Q: What does DFT (r2SCAN) give for BeHg3S4 in I-42m?
A: The magnetic moment per atom is 0.0 Bohr magnetons per atom.

Q: What does DFT (r2SCAN) give for Cr3Ta2Ge in P6_3/mmc?
A: The magnetic moment per atom is 0.0 Bohr magnetons per atom.

Q: What does MVS give for NbFeO4 in Pnc2 (at the lattice parameters of ScNbO4)?
A: The magnetic moment per atom is 0.8 Bohr magnetons per atom.

Q: What does hybrid DFT (HSE06) give for AlCuS2 in R-3m?
A: The magnetic moment per atom is 0.0 Bohr magnetons per atom.